- Sr2PdO3(001) covered by AlInAs2(100) [zincblende (110)]: r²SCAN+rVV10 work of separation per unit area 0.81 J/m², closest atomic contact across the interface 1.80 Å, interfacial dipole 2.79 eV
- RuGe(100) covered by lanthanum tristannide (100): r²SCAN+rVV10 (remark: this method failed a lab check: work of separation) work of separation per unit area 2.75 J/m²
- barium selenide (100) covered by dihafnium silicide (001): r²SCAN+rVV10 (remark: this method failed a lab check: work of separation) work of separation per unit area 1.25 J/m²
- aluminum phosphide (110) covered by tungsten ditelluride (001): r²SCAN+rVV10 (remark: this method failed a lab check: work of separation) work of separation per unit area 0.25 J/m²
- Bi2Te2Se(0001) covered by silver(111): r²SCAN+rVV10 (remark: this method failed a lab check: work of separation) work of separation per unit area 0.744 J/m²
- P-3m1 CaCd2As2(10-11) on Pnma SrH2(011), fit 2: r²SCAN+rVV10 work of separation per unit area 0.737 J/m², closest atomic contact across the interface 1.86 Å, interfacial dipole 0.764 eV
- Sr3Ti2O7(001) covered by sodium chloride (100): r²SCAN+rVV10 work of separation per unit area 0.906 J/m², closest atomic contact across the interface 2.41 Å, interfacial dipole 1.32 eV
- P-4m2 Ga2AsP(112) [zincblende (110)] on I-42d CuGaSe2(110), fit 2: r²SCAN+rVV10 work of separation per unit interface area 1.45 J/m², minimum atom–atom separation across the interface 2.21 Å, interfacial dipole -0.07 eV